[r²SCAN shifted to the HSE06 gap] RbLiPbF6 (P-31c): ordinary-ray index of refraction at a wavelength of 589 nm = 1.47, real part of the refractive index for E ∥ c at 589 nm = 1.45
[r²SCAN shifted to the HSE06 gap] Al2(SeO3)3 (P63/m): ordinary-ray index of refraction at a wavelength of 589 nm = 1.78, real part of the refractive index for E ∥ c at 589 nm = 1.88
[r²SCAN+rVV10 shifted to the HSE06 gap] Tc(CO)3(OH)·H2O (I-4): ordinary-ray index of refraction at a wavelength of 589 nm = 1.93, real part of the refractive index for E ∥ c at 589 nm = 1.94
[r²SCAN+rVV10 shifted to the HSE06 gap] MgSeO3·6H2O (R3, No. 146): ordinary-ray index of refraction at a wavelength of 589 nm = 1.60, real part of the refractive index for E ∥ c at 589 nm = 1.54